Simulation summary

| Formula | Space group | Functional | Result |
|---|---|---|---|
| KNaSn₂F₆ | R3, rhombohedral | r²SCAN + spin-orbit coupling | energy separation of the spin-split valence bands 1 meV; spin splitting of the conduction band 0.00 meV; coefficient α of the linear-in-k spin splitting in the conduction band 0.14 eV Å |
| La₅As₂O₁₀Cl | C2/m, monoclinic | r²SCAN + spin-orbit coupling | energy separation of the spin-split valence bands 0.00 meV; VB spin-splitting coefficient α 0.00 eV Å; spin splitting of the conduction band 0.00 meV; coefficient α of the linear-in-k spin splitting in the conduction band 0.00 eV Å |
| RbAgAl₂Br₈ | P3̄, trigonal | r²SCAN + spin-orbit coupling | energy separation of the spin-split valence bands 0.00 meV; VB spin-splitting coefficient α 0.00 eV Å; spin splitting of the conduction band 0.00 meV; coefficient α of the linear-in-k spin splitting in the conduction band 0.00 eV Å |
| perovskite BaHfS₃ | - | r²SCAN + spin-orbit coupling | energy separation of the spin-split valence bands 0.00 meV; VB spin-splitting coefficient α 0.00 eV Å; spin splitting of the conduction band 0.00 meV; coefficient α of the linear-in-k spin splitting in the conduction band 0.00 eV Å |
| In₆Sn₈S₁₉ | P1, triclinic | r²SCAN + spin-orbit coupling | energy separation of the spin-split valence bands 1 meV; spin splitting of the conduction band 6 meV |
| Si(NH₃)₂F₄ | P2₁/c, monoclinic | r²SCAN + spin-orbit coupling | energy separation of the spin-split valence bands 0.00 meV; VB spin-splitting coefficient α 0.00 eV Å; spin splitting of the conduction band 0.00 meV; coefficient α of the linear-in-k spin splitting in the conduction band 0.00 eV Å |
| Bi2Cu2O2TeS | P4mm | r²SCAN + spin-orbit coupling | energy separation of the spin-split valence bands 0.00 meV; VB spin-splitting coefficient α 0.12 eV Å; spin splitting of the conduction band 0.00 meV; coefficient α of the linear-in-k spin splitting in the conduction band 0.09 eV Å |
| CsRbIn₂Br₈ | I4̄, tetragonal | r²SCAN + spin-orbit coupling | energy separation of the spin-split valence bands 0.00 meV; spin splitting of the conduction band 0.00 meV |
| C11H13N5 | P-1 | r²SCAN + spin-orbit coupling | energy separation of the spin-split valence bands 0.00 meV; VB spin-splitting coefficient α 0.00 eV Å; spin splitting of the conduction band 0.00 meV; coefficient α of the linear-in-k spin splitting in the conduction band 0.00 eV Å |
| In₂S₃ | P6₁, hexagonal | r²SCAN + spin-orbit coupling | energy separation of the spin-split valence bands 7 meV; VB spin-splitting coefficient α 0.08 eV Å; spin splitting of the conduction band 0.00 meV |
| LaYS3 | Pnma | r²SCAN + spin-orbit coupling | energy separation of the spin-split valence bands 0.00 meV; VB spin-splitting coefficient α 0.00 eV Å; spin splitting of the conduction band 0.00 meV; coefficient α of the linear-in-k spin splitting in the conduction band 0.00 eV Å |
| YRhZn₄ | F4̄3m, cubic | r²SCAN + spin-orbit coupling | energy separation of the spin-split valence bands 13 meV; spin splitting of the conduction band 0.00 meV; coefficient α of the linear-in-k spin splitting in the conduction band 0.09 eV Å |
| Rb₂S₂ | Immm, orthorhombic | r²SCAN + spin-orbit coupling | energy separation of the spin-split valence bands 0.00 meV; VB spin-splitting coefficient α 0.00 eV Å; spin splitting of the conduction band 0.00 meV; coefficient α of the linear-in-k spin splitting in the conduction band 0.00 eV Å |
| Zr3Pd3Bi4 | I-43d | r²SCAN + spin-orbit coupling | energy separation of the spin-split valence bands 4 meV; spin splitting of the conduction band 6 meV |
| GaF3 | R-3c | r²SCAN + spin-orbit coupling | energy separation of the spin-split valence bands 0.00 meV; VB spin-splitting coefficient α 0.00 eV Å; spin splitting of the conduction band 0.00 meV; coefficient α of the linear-in-k spin splitting in the conduction band 0.00 eV Å |
| SiS₂ | Pna2₁, orthorhombic | r²SCAN + spin-orbit coupling | energy separation of the spin-split valence bands 0.00 meV; spin splitting of the conduction band 0.00 meV |
| InI₂Br | P1, triclinic | r²SCAN + spin-orbit coupling | energy separation of the spin-split valence bands 0.00 meV; spin splitting of the conduction band 24 meV |
| CaCN₂ | Pnma, orthorhombic | r²SCAN + spin-orbit coupling | energy separation of the spin-split valence bands 0.00 meV; VB spin-splitting coefficient α 0.00 eV Å; spin splitting of the conduction band 0.00 meV; coefficient α of the linear-in-k spin splitting in the conduction band 0.00 eV Å |
| Rb₂SrTa₂O₇ | I4/mmm, tetragonal | r²SCAN + spin-orbit coupling | energy separation of the spin-split valence bands 0.00 meV; VB spin-splitting coefficient α 0.00 eV Å; spin splitting of the conduction band 0.00 meV; coefficient α of the linear-in-k spin splitting in the conduction band 0.00 eV Å |
| Rb6Br5F | C2/m | r²SCAN + spin-orbit coupling | energy separation of the spin-split valence bands 0.00 meV; VB spin-splitting coefficient α 0.00 eV Å; spin splitting of the conduction band 0.00 meV; coefficient α of the linear-in-k spin splitting in the conduction band 0.00 eV Å |
| Fr₅AgO₂Te | P4/mmm, tetragonal | r²SCAN + spin-orbit coupling | energy separation of the spin-split valence bands 0.00 meV; VB spin-splitting coefficient α 0.00 eV Å; spin splitting of the conduction band 0.00 meV; coefficient α of the linear-in-k spin splitting in the conduction band 0.00 eV Å |
| Rb₄As₂S₅ | Cm, monoclinic | r²SCAN + spin-orbit coupling | energy separation of the spin-split valence bands 0.00 meV; spin splitting of the conduction band 32 meV |
| YBi₃O₆ | R3̄, rhombohedral | r²SCAN + spin-orbit coupling | energy separation of the spin-split valence bands 0.00 meV; VB spin-splitting coefficient α 0.00 eV Å; spin splitting of the conduction band 0.00 meV; coefficient α of the linear-in-k spin splitting in the conduction band 0.00 eV Å |
| Rb₄SiTe₄ | P4₂/nmc, tetragonal | r²SCAN + spin-orbit coupling | energy separation of the spin-split valence bands 0.00 meV; VB spin-splitting coefficient α 0.00 eV Å; spin splitting of the conduction band 0.00 meV; coefficient α of the linear-in-k spin splitting in the conduction band 0.00 eV Å |